First-principles data

r²SCAN+U run on CaCrO(PO₄) (space group C2/c) finished: 50 K vibrational entropy = 5.6 J/(mol K), 100 K vibrational entropy = 26.4 J/(mol K), 200 K vibrational entropy = 79.2 J/(mol K), 298 K vibrational entropy = 126.4 J/(mol K), 600 K vibrational entropy = 236.8 J/(mol K), 1000 K vibrational entropy = 330.4 J/(mol K)
r²SCAN run on CeOs4P12 (space group Im-3) finished: heat capacity Cv at 50 K = 49 J/(mol K), heat capacity Cv at 100 K = 146 J/(mol K), heat capacity Cv at 200 K = 294 J/(mol K), heat capacity Cv at 298 K = 355 J/(mol K), heat capacity Cv at 600 K = 405 J/(mol K), heat capacity Cv at 1000 K = 416 J/(mol K)
PET-OMAD-S (machine-learned potential) run on Cu₂PtNi (space group Pmmm) finished: lowest zone-centre optic mode frequency (negative when imaginary) = 103.2 cm⁻¹, αV/3 (300 K) = 12.65 ×10⁻⁶ K⁻¹, Gruneisen gamma at 300 K = 2.237, Cp (300 K) = 96.64 J/(mol K), 298.15 K entropy = 133.52 J/(mol K)
r²SCAN run on D019 Co₃Pt finished: energy above the convex hull = 0.0 meV atom⁻¹, atomization energy per atom = 5.08 eV atom⁻¹, DOS at EF = 0.49 per eV per atom, unenhanced Sommerfeld coefficient γ = 4.64 mJ/(mol K²), density = 12.87 g cm⁻³, energy of formation including the spin-orbit interaction = -0.112 eV atom⁻¹
GGA-PBEsol run on Heusler TaNi₂Ga finished: lowest zone-centre optic mode frequency (negative when imaginary) = 139.9 cm⁻¹, αV/3 (300 K) = 11.14 ×10⁻⁶ K⁻¹, Gruneisen gamma at 300 K = 2.303, Cp (300 K) = 98.96 J/(mol K), 298.15 K entropy = 147.80 J/(mol K)
PBEsol+DMFT run on Rh₃Pd₂PtO₆ (space group C2/m) finished: γ = 5.17 mJ/(mol K²)
r²SCAN run on MgIr (space group C2/m) finished: energy above the convex hull = 7 meV atom⁻¹, atomization energy per atom = 4.81 eV atom⁻¹, DOS at EF = 0.28 per eV per atom, unenhanced Sommerfeld coefficient γ = 1.30 mJ/(mol K²), density = 11.71 g cm⁻³, energy of formation including the spin-orbit interaction = -0.382 eV atom⁻¹
PBEsol+DMFT run on TiCo2P2 (space group P-3m1), (11-20) surface, 3.6 Å film (remark: doubtful: the result may owe much to the strain of another method's geometry) finished: γ = 88.95 mJ/(mol K²)
r²SCAN run on MgAgIn (space group I4mm) finished: energy above the convex hull = 44 meV atom⁻¹, atomization energy per atom = 2.44 eV atom⁻¹, DOS at EF = 0.26 per eV per atom, unenhanced Sommerfeld coefficient γ = 1.83 mJ/(mol K²), density = 6.76 g cm⁻³
r²SCAN run on ScPd4Sb (space group C2/m) finished: energy above the convex hull = 71 meV atom⁻¹, atomization energy per atom = 4.52 eV atom⁻¹, DOS at EF = 0.37 per eV per atom, unenhanced Sommerfeld coefficient γ = 5.28 mJ/(mol K²), density = 9.91 g cm⁻³, energy of formation including the spin-orbit interaction = -0.688 eV atom⁻¹
r²SCAN run on MnIr₅ (space group Amm2) finished: energy above the convex hull = 76 meV atom⁻¹, atomization energy per atom = 6.58 eV atom⁻¹, DOS at EF = 0.96 per eV per atom, unenhanced Sommerfeld coefficient γ = 13.56 mJ/(mol K²), density = 20.01 g cm⁻³, energy of formation including the spin-orbit interaction = -0.108 eV atom⁻¹
r²SCAN run on CaMg15In4 (space group P4/mmm) finished: energy above the convex hull = 47 meV atom⁻¹, atomization energy per atom = 1.95 eV atom⁻¹, DOS at EF = 0.45 per eV per atom, unenhanced Sommerfeld coefficient γ = 21.0 mJ/(mol K²), density = 3.10 g cm⁻³
r²SCAN run on ordered W₀.₈₇₅Mo₀.₁₂₅ (space group Im3̄m) finished: energy above the convex hull = 8 meV atom⁻¹, atomization energy per atom = 7.67 eV atom⁻¹, DOS at EF = 0.38 per eV per atom, unenhanced Sommerfeld coefficient γ = 0.90 mJ/(mol K²), density = 18.06 g cm⁻³, energy of formation including the spin-orbit interaction = 0.006 eV atom⁻¹
PBEsol+DMFT run on RuNi₃Pt₂ (space group P3m1) finished: γ = 42.918 mJ/(mol K²)
r²SCAN+rVV10, harmonic run on Cs₈AuTl₆In₅ (space group R3̄c), element: Au finished: r2SCAN ZPE = 11.0 meV atom⁻¹, vibrational contribution to the entropy at 298 K using the r²SCAN functional = 1194 J/(mol K), Au phonon band center from r2SCAN = 35 cm⁻¹, mean force constant of Au (r2SCAN) = 16 N/m, r2SCAN rms vibrational amplitude of Au per Cartesian direction at 0 K = 0.0538 Å, r2SCAN rms vibrational amplitude of Au per Cartesian direction at 298 K = 0.221 Å
r²SCAN run on Sc₅GeTe₄ (space group I4/m) finished: energy above the convex hull = 26 meV atom⁻¹, atomization energy per atom = 4.58 eV atom⁻¹, DOS at EF = 0.64 per eV per atom, unenhanced Sommerfeld coefficient γ = 15.0 mJ/(mol K²), density = 5.42 g cm⁻³, energy of formation including the spin-orbit interaction = -1.263 eV atom⁻¹
a learned potential, harmonic, on a structure that the potential relaxed and DFT didn't run on W2Si3O12 (space group C2/c) finished: upper-to-lower edge frequency ratio of the lowest phonon band gap (machine-learning potential, 1 if no gap) = 1.03, zero-point energy from a machine-learned potential = 93.4 meV atom⁻¹, vibrational entropy at 298 K from a machine-learning potential = 260 J/(mol K)
r²SCAN run on NiZnSn (space group F4̄3m) finished: energy above the convex hull = 36 meV atom⁻¹, atomization energy per atom = 3.29 eV atom⁻¹, DOS at EF = 0.41 per eV per atom, unenhanced Sommerfeld coefficient γ = 2.91 mJ/(mol K²), density = 7.93 g cm⁻³, energy of formation including the spin-orbit interaction = -0.159 eV atom⁻¹
r²SCAN+rVV10 run on a-SnZnZrWOx (Sn:Zn:Zr:W = 54:23:14:9) (remark: a learned potential made the glass) finished: vibrational entropy at 300 K = 2.44 k_B per atom, E_ZPE = 67.8 meV atom⁻¹
GGA-PBEsol run on CsCl-type ScPt finished: αV/3 (300 K) = 14.20 ×10⁻⁶ K⁻¹, Gruneisen gamma at 300 K = 2.796, Cp (300 K) = 50.26 J/(mol K), 298.15 K entropy = 86.72 J/(mol K)
PBEsol+DMFT run on CrV₂ZnN (space group P4/mmm) finished: γ = 23.975 mJ/(mol K²)
PBEsol+DMFT run on Ti₂ZnAl₃(101̄0) slab (space group P6₃/mmc), film thickness 4.4 Å finished: γ = 13.566 mJ/(mol K²)
r²SCAN run on Ti4SnC2 (space group R-3m) finished: energy above the convex hull = 71 meV atom⁻¹, atomization energy per atom = 6.05 eV atom⁻¹, DOS at EF = 0.46 per eV per atom, unenhanced Sommerfeld coefficient γ = 7.63 mJ/(mol K²), density = 5.56 g cm⁻³, energy of formation including the spin-orbit interaction = -0.736 eV atom⁻¹
r²SCAN+rVV10 run on Cs₆PbS₄ (space group P6₃mc) finished: 50 K vibrational entropy = 144 J/(mol K), 100 K vibrational entropy = 286 J/(mol K), 200 K vibrational entropy = 460 J/(mol K), 298 K vibrational entropy = 565 J/(mol K), 600 K vibrational entropy = 756 J/(mol K), 1000 K vibrational entropy = 895 J/(mol K)
PET-OMAD-S (machine-learned potential) run on InAl₂As₃ (space group Pmn2₁) finished: lowest zone-centre optic mode frequency (negative when imaginary) = 42.55 cm⁻¹, αV/3 (300 K) = 3.869 ×10⁻⁶ K⁻¹, Gruneisen gamma at 300 K = 0.467, Cp (300 K) = 136.68 J/(mol K), 298.15 K entropy = 194.88 J/(mol K)
r²SCAN run on spinel nickel cobalt sulfide (NiCo2S4) finished: 50 K vibrational entropy = 6.3 J/(mol K), 100 K vibrational entropy = 32.2 J/(mol K), 200 K vibrational entropy = 100.8 J/(mol K), 298 K vibrational entropy = 156.8 J/(mol K), 600 K vibrational entropy = 269.5 J/(mol K), 1000 K vibrational entropy = 357.0 J/(mol K)
GGA-PBEsol run on Ta₃Ir (space group Pm3̄n) finished: lowest zone-centre optic mode frequency (negative when imaginary) = 94.81 cm⁻¹, αV/3 (300 K) = 5.152 ×10⁻⁶ K⁻¹, Gruneisen gamma at 300 K = 1.685, Cp (300 K) = 98.00 J/(mol K), 298.15 K entropy = 147.00 J/(mol K)
PET-MAD, harmonic, at constant volume, on a structure that the potential relaxed and DFT didn't run on BaAuGaSe₃ (space group C2/m) finished: harmonic heat capacity at 298 K by a learned potential = 144.0 J/(mol K)
r²SCAN run on AuIn₅S₈ (space group F4̄3m) finished: 50 K vibrational entropy = 77 J/(mol K), 100 K vibrational entropy = 182 J/(mol K), 200 K vibrational entropy = 358 J/(mol K), 298 K vibrational entropy = 482 J/(mol K), 600 K vibrational entropy = 715 J/(mol K), 1000 K vibrational entropy = 892 J/(mol K)
PBEsol+DMFT run on Ti₂CoPt₂Si₄ (space group P3̄m1) finished: γ = 19.566 mJ/(mol K²)
r²SCAN run on La2InGaO6 (space group P21/c) finished: heat capacity Cv at 50 K = 37 J/(mol K), heat capacity Cv at 100 K = 95 J/(mol K), heat capacity Cv at 200 K = 171 J/(mol K), heat capacity Cv at 298 K = 205 J/(mol K), heat capacity Cv at 600 K = 236 J/(mol K), heat capacity Cv at 1000 K = 245 J/(mol K)
r²SCAN run on Fe₁₃Ni₃ (space group Amm2) finished: energy above the convex hull = 15 meV atom⁻¹, atomization energy per atom = 4.70 eV atom⁻¹, DOS at EF = 0.67 per eV per atom, unenhanced Sommerfeld coefficient γ = 25.4 mJ/(mol K²), density = 8.07 g cm⁻³